Nb5Ga13 (Cmmm) by PBE -> magnetization M 0.00 μB per atom
LiAgMnTe2 (Fdd2) by r2SCAN -> magnetization M 0.00 μB per atom
Cu3PS4 (copper thiophosphate) (P63mc) by r²SCAN+rVV10 -> magnetization M 0.00 μB per atom
MgAgAl (Amm2) by r2SCAN -> magnetization M 0.00 μB per atom
Li2Ta3WO12 (Cmm2) by r2SCAN (remark: the magnetic order is undecided) -> magnetization M 0.00 μB per atom
Ba11VO13 (P4/mmm) by r²SCAN+U -> magnetization M 0.00 μB per atom
Mn2NiPt (I4/mmm) by PBE -> magnetization M 0.00 μB per atom
NaMgF3 (sodium magnesium fluoride) (I4/mcm) by r2SCAN -> magnetization M 0.00 μB per atom
BaSmNi2O5 (P4/mmm) by r2SCAN (remark: 4f moments left out) -> magnetization M 0.00 μB per atom
BaCdGe (P63/mmc) by r2SCAN -> magnetization M 0.00 μB per atom
NaPrPb6 (P63/mmc) by r2SCAN (remark: 4f moments left out) -> magnetization M 0.00 μB per atom
CsBi2ClF6 (C2/m) by r²SCAN+rVV10 -> magnetization M 0.00 μB per atom
Rb2ZrO3 (Cmcm) by r²SCAN+rVV10 -> magnetization M 0.00 μB per atom
Cs2CrSnCl6 (I4/mmm) by r²SCAN+rVV10 (remark: the magnetic order is undecided) -> magnetization M 0.40 μB per atom
KFeO2 (potassium ferrite) (C2) by r²SCAN+U -> magnetization M 0.00 μB per atom
CsSbCl6 (C2/c) by r²SCAN+rVV10 -> magnetization M 0.00 μB per atom